{"formula": "C32H26CoF6N4O6", "sg": "P-1", "xc": "r2SCAN+rVV10", "average Bader volume of N [Å^3]": 12.5, "average Bader volume of H [Å^3]": 5.2, "average Bader volume of Co [Å^3]": 9.4, "average Bader volume of C [Å^3]": 9.7, "average Bader volume of O [Å^3]": 16.0, "average Bader volume of F [Å^3]": 15.8}
{"formula": "HfSe", "sg": "P63/mmc", "xc": "DFT-r2SCAN", "average net Bader charge per Hf atom [e]": 1.44, "average net Bader charge per Se atom [e]": -1.44}